Sr2Ca2Bi2Se (space group I4/mmm); r²SCAN and r²SCAN+rVV10; electronic permittivity: 9.61; ionic permittivity: 31.7; refractive index: 3.10; birefringence: 0.122; reflectance below the gap: 0.262; electronic polarisability: 43.8 Å³ per formula unit
BaAlRuO6 (space group P312); r²SCAN; distance to the next valence band of its spin: 0.64 eV
Sc2InN (space group P63/mmc); r²SCAN; root-mean-square Fermi velocity: 4.66 10⁵ m/s; plasma frequency along a: 5.04 eV; plasma frequency along b: 5.04 eV; plasma frequency along c: 1.88 eV
CrB-type HfAl, (001)-oriented surface, slab: large; r²SCAN; adsorption energy of F by r2SCAN: -2.63 eV
Zr5NiAs3 (space group P6_3/mcm); r²SCAN; field gradient Vzz (Ni): 3.96 ×10²¹ V/m²; field gradient's asymmetry (Ni): 0.00; quadrupole coupling size (Ni): 15.5 MHz; highest NQR line (Ni): 7.75 MHz; field gradient Vzz (As): 2.25 ×10²¹ V/m²; field gradient's asymmetry (As): 0.06
Ni2BiAs (space group Pbcm); HSE06; calculated band gap: 0.0 eV
YZn3As3 (space group P6_3/mmc); r²SCAN; electrons per atom (filled shells, Y 4d): 2.0; electrons per atom (filled shells, Zn 3d): 10; band centre from the valence band top (filled shells, Zn 3d): -7.61 eV; electrons per atom (filled shells, As 4s): 1.7; band centre from the valence band top (filled shells, As 4s): -11.43 eV; electrons per atom (filled shells, As 4p): 4.5
Ru2CoAl2 (space group I4/mmm), (001)-oriented surface, 14.0 Å thick layer; HISS; density of states within about 0.2 eV of the Fermi level: 0.240 states/eV per atom; spin polarisation near the Fermi level: 16.94 %; largest spin moment on one atom: 2.442 μB
Ni2PdNpO8 (space group Cmmm); r²SCAN+U; resistivity times mean free path along worst axis: 114 ×10⁻¹⁶ Ω m²; spin polarisation of current: 100 %
Ni(H2PO4)2·2H2O (space group P2_1/c); r²SCAN+U+rVV10 and HSE06; static permittivity: 5
CoPd3 (space group R-3m); r²SCAN; field gradient Vzz (Co): 0.68 ×10²¹ V/m²; field gradient's asymmetry (Co): 0.00; quadrupole coupling size (Co): 6.87 MHz; highest NQR line (Co): 1.47 MHz
NbW3C4 (space group Fmm2); PBEsol; energy of formation: -0.2 eV/atom
Al2Si2O7 (space group P2_1/c), (001)-oriented surface; r²SCAN; surface energy: 1.5 J/m2
Hf2ZrCo (space group Pnma); r²SCAN; energy of formation: -0.1 eV/atom
Mn5B6 (space group Cmmm); PBEsol; volume: 8 Å³/atom
ScAlO3 perovskite (space group Pnma); r²SCAN; Frohlich mass (hole): 1.9 m_e; Frohlich mass (electron): 4.6 m_e